Computed values

Na3MnGa3O8 (R-3m)
functional: r2SCAN + spin-orbit coupling
magnetocrystalline anisotropy K: 0.085 MJ/m³
E_MAE: 0.085 meV per magnetic atom